## double perovskite Ba2ScOsO6
r2SCAN results
energy release (−ΔE) on reactive uptake of CO2: 1.14 eV per molecule
gravimetric CO2 uptake in the first step: 10.9 %